Calculated properties

Within r²SCAN, Ag$_3$PtF$_7$ (space group Cm) is found to have an electron Frohlich coupling of 3.63, an electron polaron binding of 73 meV, an electron polaron mass of 1.4 m_e, a hole Frohlich coupling of 15.1 and a mean longitudinal polar phonon of 19 meV. Sr6CdZr(BO3)6 (space group R-3) was studied in r²SCAN, where its electron Frohlich coupling equals 4.19, its electron polaron binding equals 236 meV, its electron polaron mass equals 3.0 m_e, its hole Frohlich coupling equals 8.74 and its mean longitudinal polar phonon equals 53 meV. Within r²SCAN, barium indium niobate (Ba$_2$InNbO$_6$) (space group Fm$\bar{3}$m) is found to have an electron Frohlich coupling of 4.47, an electron polaron binding of 312 meV, a hole Frohlich coupling of 3.93, a hole polaron binding of 272 meV and a mean longitudinal polar phonon of 65 meV. Within r²SCAN, TlLuS$_2$ (space group R$\bar{3}$m) is found to have an electron Frohlich coupling of 2.29, an electron polaron binding of 64 meV, an electron polaron mass of 1.3 m_e, a hole Frohlich coupling of 1.56, a hole polaron binding of 43 meV and a hole polaron mass of 0.49 m_e. CaSc$_2$HfO$_6$ (space group R3) was studied in r²SCAN, where its electron Frohlich coupling equals 5.17, its electron polaron binding equals 454 meV, its hole Frohlich coupling equals 4.31, its hole polaron binding equals 374 meV and its mean longitudinal polar phonon equals 81 meV. Within r2SCAN+rVV10 and r2SCAN, Hg2AsCl2 (space group C2/m) is found to have an electron Frohlich coupling of 1.66, an electron polaron binding of 26 meV, an electron polaron mass of 0.40 m_e, a hole Frohlich coupling of 3.02, a hole polaron binding of 47 meV and a hole polaron mass of 2.0 m_e. Within r2SCAN+rVV10 and r2SCAN, BaCaMgAs$_2$ (space group Cmc2$_1$) is found to have an electron Frohlich coupling of 1.01, an electron polaron binding of 24 meV, an electron polaron mass of 0.43 m_e, a hole Frohlich coupling of 1.05, a hole polaron binding of 25 meV and a hole polaron mass of 0.48 m_e. Nd2O2Te (space group I4/mmm) was studied in r²SCAN, where its electron Frohlich coupling equals 4.08, its electron polaron binding equals 146 meV, its hole Frohlich coupling equals 2.02, its hole polaron binding equals 70 meV and its hole polaron mass equals 0.91 m_e. Within r2SCAN+rVV10 and r2SCAN, Cd4TeSeS2 (space group I-42m) is found to have an electron Frohlich coupling of 0.407, an electron polaron binding of 12 meV, an electron polaron mass of 0.12 m_e, a hole Frohlich coupling of 0.931 and a hole polaron binding of 28 meV. CaMg$_3$O$_4$ (space group Cmmm) was studied in r²SCAN, where its electron Frohlich coupling equals 1.86, its electron polaron binding equals 150 meV, its electron polaron mass equals 0.52 m_e, its hole Frohlich coupling equals 4.14, its hole polaron binding equals 347 meV and its mean longitudinal polar phonon equals 79 meV. Within r²SCAN, ordered Mg$_{0.5}$Hg$_{0.5}$S (space group R3m) is found to have an electron Frohlich coupling of 0.759, an electron polaron binding of 22 meV, an electron polaron mass of 0.17 m_e, a hole Frohlich coupling of 1.73, a hole polaron binding of 52 meV and a hole polaron mass of 1.2 m_e. Within r²SCAN, MgZrN$_2$ (space group Pnma) is found to have an electron Frohlich coupling of 1.15, an electron polaron binding of 92 meV, an electron polaron mass of 0.77 m_e, a hole Frohlich coupling of 1.09, a hole polaron binding of 88 meV and a hole polaron mass of 0.64 m_e. Within r²SCAN, TiMnIrGe (space group F$\bar{4}$3m) is found to have an electron Frohlich coupling of 0.260, an electron polaron binding of 11 meV, an electron polaron mass of 0.58 m_e, a hole Frohlich coupling of 0.211, a hole polaron binding of 8.7 meV and a hole polaron mass of 0.41 m_e. Within r²SCAN, ZnBeS2 (space group Pmn21) is found to have an electron Frohlich coupling of 0.702, an electron polaron binding of 39 meV, an electron polaron mass of 0.46 m_e and a mean longitudinal polar phonon of 54 meV.